formula  symmetry  method  remark  result  measured
BaMoO4  P21/m  DFT-r2SCAN  has imaginary modes  frequency of the most unstable phonon mode -14 cm⁻¹; max. phonon frequency 967 cm⁻¹; maximum ω$_{LO}$(Γ) 967 cm⁻¹  -
boron nitride (BN)  Fmm2  r²SCAN+rVV10  has imaginary modes  frequency of the most unstable phonon mode -43 cm⁻¹; max. phonon frequency 1622 cm⁻¹; maximum ω$_{LO}$(Γ) 1622 cm⁻¹  BN (cubic, F-43m): zone-centre LO phonon = 1305 cm⁻¹ (polycrystal, Raman scattering)
BaCa$_{2}$ZnS$_{4}$  Cmcm  DFT-r2SCAN  has imaginary modes  frequency of the most unstable phonon mode -35 cm⁻¹; max. phonon frequency 371 cm⁻¹; maximum ω$_{LO}$(Γ) 371 cm⁻¹  -
GdNbO4  I41/a  DFT-r2SCAN  has imaginary modes  frequency of the most unstable phonon mode -13 cm⁻¹; max. phonon frequency 819 cm⁻¹; maximum ω$_{LO}$(Γ) 812 cm⁻¹  -
β-MgC$_{2}$O$_{4}$·2H$_{2}$O  Fddd  r²SCAN+rVV10  has imaginary modes  frequency of the most unstable phonon mode -70 cm⁻¹; max. phonon frequency 3607 cm⁻¹; maximum ω$_{LO}$(Γ) 3607 cm⁻¹  -
Ge2Te2S  Cmc21  r²SCAN+rVV10  has imaginary modes  frequency of the most unstable phonon mode -40 cm⁻¹; max. phonon frequency 304 cm⁻¹  -
BaFe3(CO3)4  R3  r²SCAN+U  has imaginary modes  frequency of the most unstable phonon mode -185 cm⁻¹; max. phonon frequency 1593 cm⁻¹; maximum ω$_{LO}$(Γ) 1593 cm⁻¹  -
CaPd$_{2}$F$_{8}$  C2/m  DFT-r2SCAN  has imaginary modes  frequency of the most unstable phonon mode -21 cm⁻¹; max. phonon frequency 651 cm⁻¹; maximum ω$_{LO}$(Γ) 650 cm⁻¹  -
AgBiSbS$_{4}$  Imma  r²SCAN+rVV10  has imaginary modes  frequency of the most unstable phonon mode -140 cm⁻¹; max. phonon frequency 303 cm⁻¹  -
Ba2NdCu2NbO8  P4/mmm  DFT-r2SCAN  has imaginary modes  frequency of the most unstable phonon mode -116 cm⁻¹; max. phonon frequency 909 cm⁻¹; maximum ω$_{LO}$(Γ) 673 cm⁻¹  -
vacancy-ordered double perovskite K2TiCl6  Fm-3m  r²SCAN+rVV10  has imaginary modes  frequency of the most unstable phonon mode -25 cm⁻¹; max. phonon frequency 402 cm⁻¹; maximum ω$_{LO}$(Γ) 399 cm⁻¹  -
NH6AsO4  I-42d  DFT-r2SCAN  has imaginary modes  frequency of the most unstable phonon mode -727 cm⁻¹; max. phonon frequency 3333 cm⁻¹; maximum ω$_{LO}$(Γ) 3333 cm⁻¹  -
HfRuSi  P$\bar{6}$2m  DFT-r2SCAN  has imaginary modes  frequency of the most unstable phonon mode -84 cm⁻¹; max. phonon frequency 417 cm⁻¹  -
Ca$_{2}$AgBiS$_{4}$  Fmm2  DFT-r2SCAN  has imaginary modes  frequency of the most unstable phonon mode -47 cm⁻¹; max. phonon frequency 302 cm⁻¹; maximum ω$_{LO}$(Γ) 302 cm⁻¹  -
thallium(I) dihydrogen phosphate (TlH$_{2}$PO$_{4}$)  P2$_{1}$/c  DFT-r2SCAN  has imaginary modes  frequency of the most unstable phonon mode -734 cm⁻¹; max. phonon frequency 2645 cm⁻¹; maximum ω$_{LO}$(Γ) 2642 cm⁻¹  -
silver chromium disulfide (AgCrS$_{2}$)  R3m  DFT-r2SCAN  has imaginary modes  frequency of the most unstable phonon mode -13 cm⁻¹; max. phonon frequency 390 cm⁻¹; maximum ω$_{LO}$(Γ) 388 cm⁻¹  -
CaHf(PO$_{4}$)$_{2}$  C2/m  DFT-r2SCAN  has imaginary modes  frequency of the most unstable phonon mode -33 cm⁻¹; max. phonon frequency 1232 cm⁻¹; maximum ω$_{LO}$(Γ) 1232 cm⁻¹  -
SrTiSiO$_{5}$  C2/c  DFT-r2SCAN  has imaginary modes  frequency of the most unstable phonon mode -13 cm⁻¹; max. phonon frequency 999 cm⁻¹; maximum ω$_{LO}$(Γ) 983 cm⁻¹  -
gillespite I (BaFeSi$_{4}$O$_{10}$)  -  r²SCAN+U  has imaginary modes  frequency of the most unstable phonon mode -21 cm⁻¹; max. phonon frequency 1283 cm⁻¹  -
W$_{3}$Se$_{2}$S$_{4}$  P$\bar{6}$m2  r²SCAN+rVV10  has imaginary modes  frequency of the most unstable phonon mode -9 cm⁻¹; max. phonon frequency 434 cm⁻¹  -
Cu$_{3}$NbO$_{4}$  I$\bar{4}$2m  DFT-r2SCAN  has imaginary modes  frequency of the most unstable phonon mode -78 cm⁻¹  -
BaNbF6  C2/m  DFT-r2SCAN  has imaginary modes  frequency of the most unstable phonon mode -77 cm⁻¹; max. phonon frequency 625 cm⁻¹; maximum ω$_{LO}$(Γ) 625 cm⁻¹  -
CuAs3O8  C2/m  DFT-r2SCAN  has imaginary modes  frequency of the most unstable phonon mode -66 cm⁻¹  -
BaSr$_{2}$MnSe$_{4}$  Cmcm  r²SCAN+rVV10  has imaginary modes  frequency of the most unstable phonon mode -37 cm⁻¹; max. phonon frequency 252 cm⁻¹; maximum ω$_{LO}$(Γ) 252 cm⁻¹  -